Computed values

crystal & space group & system & functional & remark & energy of substitution [eV] \\
\hline
monoclinic Fe₄Mn₂Ni₅Pd & P2/m, no. 10 & substitutional Re impurity at the Mn site, 1 in 4 & HSE06 & doubtful: it includes the strain energy of another functional's geometry & 0.85 \\